KNa2CuO2 in I4mm was studied in PET-MAD-S 1.6+D3(BJ) (machine-learned potential), where its unit-cell volume (Z = 2) equals 196.2 Å³ and its volume per atom equals 16.35 Å³.
ZrSn3O8 in Fmm2 was studied in rigid-ion Morse (force field), where its conventional cell volume (48 atoms) equals 1500 Å³ and its volume per atom equals 31.25 Å³.
Within DFT-r2SCAN, Sc2Cu3 in Cmce is found to have a unit cell volume of 325.8 Å³ and a number of formula units Z of 4.
Within DFT-r2SCAN, FeAu12In3 in P4/mmm is found to have a unit-cell volume (Z = 1) of 287.5 Å³ and a volume per atom of 17.97 Å³.
Within DFT-r2SCAN, GdAl4 in I4/mmm is found to have a volume of the unit cell (10 atoms) of 199.6 Å³.
barium hexafluorostannate in R-3m was studied in PET-MAD-S 1.6 (machine-learned potential), where its unit cell volume (hexagonal axes) equals 363.3 Å³ and its number of formula units Z equals 3.
Within DFT-HSE06, BaSrCo3O5 in Amm2 (remark: doubtful: the cell isn't fully relaxed) is found to have a unit-cell volume of 283.1 Å³ and a number of atoms in the cell of 20.
AuSn2SiAs3 in P1 was studied in r²SCAN+rVV10, where its volume of the conventional unit cell equals 1608 Å³, its number of atoms in the cell equals 70 and its volume per atom equals 22.97 Å³.
TaCoNiAl in F-43m was studied in EAM (force field), where its cell volume equals 219.3 Å³, its number of formula units Z equals 4 and its volume per atom equals 13.71 Å³.
KAgAcScSe4 in P2/m was studied in DFT-HSE06, where its cell volume V equals 220.8 Å³, its number of formula units Z equals 1 and its volume per atom equals 27.60 Å³.
cadmium zirconate in R-3c was studied in DFT-PBEsol, where its unit cell volume (hexagonal axes) equals 386.2 Å³ and its number of formula units Z equals 6.
BaSrGe4As4 in P2/m was studied in DFT (LDA), where its unit cell volume (10 atoms) equals 234.3 Å³.
Within DFT-HSE06, BaScZn4 in Pmmm is found to have a unit cell volume of 132.7 Å³ and a number of atoms in the cell of 6.
Within MACE-MPA-0 (machine-learned potential), SnWO5 in I4mm is found to have a volume of the conventional unit cell of 271.3 Å³ and a number of formula units Z of 2.
PdCu2Al in F-43m was studied in DFT-HSE06, where its volume of the unit cell (16 atoms) equals 211.1 Å³.
Within r²SCAN+rVV10, Mg4AsCl5 in C2/m is found to have a unit-cell volume of 433.6 Å³ and a number of formula units Z of 2.
Within DFT-r2SCAN, Cr3Ni3Pd in Amm2 is found to have a volume of the conventional unit cell (28 atoms) of 343.3 Å³.
Within DFT-r2SCAN, FeCo3Rh4As8 in Cm is found to have a unit cell volume (Z = 2) of 462.2 Å³ and a volume per atom of 14.44 Å³.
Within DFT-r2SCAN, Nb2Mn4Ga3C3 in C2/m is found to have a volume of the conventional unit cell of 289.7 Å³ and a number of atoms in the cell of 24.
ScAlN2 in R-3m was studied in DFT-PBEsol, where its cell volume (hexagonal axes) equals 233.8 Å³, its number of atoms in the cell equals 24 and its volume per atom equals 9.741 Å³.
Within DFT-PBE, Ir5Rh5Ni2B3 in Pmma is found to have a unit cell volume (30 atoms) of 367.8 Å³.
Within DFT-r2SCAN, ilmenite-type nickel(II) titanate is found to have a unit cell volume (hexagonal axes, 30 atoms) of 300.8 Å³.
Within PBE+D3(BJ), MoReS4 in Cm is found to have a volume of the conventional unit cell of 204.6 Å³ and a number of atoms in the cell of 12.
Within PET-OMAD-S (machine-learned potential), D022 tantalum trialuminide is found to have a unit-cell volume of 124.7 Å³ and a number of formula units Z of 2.